Calculated properties

[BEEF-vdW] ordered Si0.5Ge0.5 (space group No. 156): unit cell volume (8 atoms) = 176.3 Å³
[r2SCAN] CuIn2PS2 (space group I-4m2): unit cell volume (Z = 2) = 272.5 Å³
[r2SCAN+rVV10] boron thiophosphate (BPS4) (space group No. 82): unit cell volume = 224.5 Å³, number of formula units Z = 2, volume per atom = 18.71 Å³
[r2SCAN] BaYbMg4P4 (space group P-3m1): unit cell volume = 229.3 Å³, number of formula units Z = 1
[HSE06] Hf10Zn4AlGa (space group No. 65): unit cell volume = 618.9 Å³, number of formula units Z = 2, volume per atom = 19.34 Å³
[r2SCAN] spinel zinc cobaltite: unit cell volume = 524.7 Å³, number of atoms in the cell = 56
[PBEsol] Mg5Se2STe2 (space group No. 8): unit cell volume = 559.1 Å³, number of formula units Z = 2
[r2SCAN+U] Ba8InCr7F40 (space group P1): unit cell volume (56 atoms) = 791.3 Å³
[r2SCANh] Ti8GeO3(CO3)15 (space group No. 1): unit cell volume (72 atoms) = 851.0 Å³
[revTPSS] Ti2PI (space group No. 187): unit cell volume = 73.07 Å³, number of formula units Z = 1
[r2SCAN] Nb4Co8Al3Si (space group Pm-3m): unit cell volume = 207.2 Å³, number of atoms in the cell = 16
[SevenNet-l3i5 (machine-learned potential)] LiAgTa2O6 (space group No. 155): unit cell volume (hexagonal axes, 30 atoms) = 353.6 Å³
[PBEsol] ordered Sn0.25Si1.75GeC (space group No. 156): unit cell volume = 255.7 Å³, number of atoms in the cell = 16
[PET-MAD-S 1.6 (machine-learned potential)] TiWN (space group No. 8): unit cell volume (Z = 6) = 216.7 Å³, volume per atom = 12.04 Å³
[r2SCAN] SrMg2RuGa (space group No. 123): unit cell volume (Z = 1) = 120.8 Å³, volume per atom = 24.16 Å³
[r2SCAN] K2CuVS4 (space group Fddd): unit cell volume (Z = 8) = 1595 Å³
[r2SCAN] La2Ag4ZnAl3 (space group No. 115): unit cell volume (10 atoms) = 213.2 Å³
[r2SCAN] Ca2Au3Si (space group No. 8): unit cell volume = 254.8 Å³, number of atoms in the cell = 12, volume per atom = 21.23 Å³
[r2SCAN] HfOsP (space group No. 189): unit cell volume = 135.3 Å³, number of atoms in the cell = 9
[EAM (force field)] CsCl-type FeTi: unit cell volume = 28.14 Å³, number of atoms in the cell = 2
[r2SCAN] Zn3BN3 (space group No. 123): unit cell volume (Z = 1) = 72.55 Å³
[r2SCAN] CsBaP (space group P4/nmm): unit cell volume = 258.3 Å³, number of atoms in the cell = 6
[r2SCAN+rVV10] BaAg (space group No. 194): unit cell volume = 327.2 Å³, number of atoms in the cell = 8
[r2SCAN+rVV10] Na2BaCe2As4 (space group R-3m): unit cell volume (hexagonal axes, 27 atoms) = 748.7 Å³, volume per atom = 27.73 Å³
[MACE-MPA-0 (machine-learned potential)] K4SbVO6 (space group No. 143): unit cell volume (12 atoms) = 210.4 Å³
[r2SCAN+rVV10] NaSmSe2 (space group R3m): unit cell volume (hexagonal axes) = 323.5 Å³, number of formula units Z = 3
[PET-OMat-S (machine-learned potential)] CaSi2 (space group P4132): unit cell volume (Z = 4) = 259.7 Å³, volume per atom = 21.64 Å³
[PBE+D3(BJ)] Bi5SbTe6 (space group P3m1): unit cell volume (12 atoms) = 396.7 Å³, volume per atom = 33.06 Å³
[SevenNet-0 (machine-learned potential)] SrCuInS3 (space group No. 11): unit cell volume (12 atoms) = 266.1 Å³, volume per atom = 22.17 Å³
[r2SCAN+rVV10] dihafnium selenide (Hf2Se) (space group No. 194): unit cell volume (6 atoms) = 123.9 Å³
[PBEsol] In6O (space group R-3m): unit cell volume (hexagonal axes, 42 atoms) = 1278 Å³
[r2SCAN] TaGa2 (space group No. 63): unit cell volume = 192.1 Å³, number of formula units Z = 4